- ScInTeSe (Pc, no. 7), 2 + 2 superlattice: HSE06 (remark: doubtful: it includes the strain energy of another functional's geometry) enthalpy of formation -1.16 eV atom⁻¹